Calculated properties

With DFT (r2SCAN), we obtain for a neutral vacant Mn site in Hf-Mn-Fe compound Hf2Mn3Fe (R-3m) (in the manganese-rich limit) a formation energy of 2.48 eV.
Calculations on a neutral Sn-on-Si antisite (site 1 of 3) in Sn7Ge6Si3 (Pm) (32-atom cell, from the pure elements) with r2SCAN+rVV10 yield a formation energy of -0.12 eV.